Simulation summary

With r2SCAN+U, we obtain for scheelite-type YVO4 (I41/a) a cell volume (Z = 4) of 283.2 Å³. Calculations on MgSn$_2$O$_5$ (Cmcm, orthorhombic) with r²SCAN yield a cell volume of 415.4 Å³ and a number of formula units Z of 4. Calculations on Tl2SnTeSe (P21/m) with r2SCAN+rVV10 yield a cell volume (Z = 2) of 327.0 Å³. Calculations on Cs$_3$InBr$_4$ (I4/mmm, tetragonal) with HSE yield a cell volume (Z = 2) of 746.1 Å³. With r²SCAN, we obtain for MnBiAs$_2$ (Fd$\bar{3}$m, cubic) a cell volume (Z = 16) of 1421 Å³. With GGA-PBEsol, we obtain for CaRu$_2$S$_2$O$_4$ (C2, monoclinic) (remark: doubtful) a cell volume (Z = 2) of 262.1 Å³. Calculations on monoclinic SnGeTi₄O₁₂ (C2, #5) with GGA-PBEsol yield a cell volume of 636.5 Å³ and a number of formula units Z of 2. Calculations on Ag$_6$MnCl$_{12}$ (R$\bar{3}$, rhombohedral) with r2SCAN+U+rVV10 yield a cell volume (hexagonal axes) of 1289 Å³ and a number of atoms in the cell of 57. Calculations on K$_3$OsN$_3$ (Cmcm, orthorhombic) with r²SCAN yield a cell volume of 607.0 Å³, a number of formula units Z of 4 and a volume per atom of 21.68 Å³. Calculations on rhombohedral TiAlAc₂O₆ (R3̄, #148) with r2SCAN+U yield a cell volume (hexagonal axes, 30 atoms) of 368.7 Å³. With r²SCAN, we obtain for Mg3ZnSe4 (P-43m) a cell volume of 202.5 Å³ and a number of atoms in the cell of 8. With DFT-LDA, we obtain for InGa (R$\bar{3}$m, rhombohedral) a cell volume (hexagonal axes) of 129.6 Å³ and a number of formula units Z of 3. Calculations on Na2ZnSiSe4 (I-42m) with WC yield a cell volume of 414.9 Å³ and a number of formula units Z of 2. Calculations on ordered CGe$_{0.5}$Si$_{2.5}$ (P3m1, trigonal) with r2SCAN-L yield a cell volume of 120.0 Å³ and a number of atoms in the cell of 8. With r²SCAN, we obtain for Ba$_2$Be$_2$ThO$_6$ (C2/m, monoclinic) a cell volume of 331.5 Å³ and a number of formula units Z of 2. Calculations on sulvanite Cu3NbS4 (P-43m) with AM05 yield a cell volume (8 atoms) of 161.7 Å³.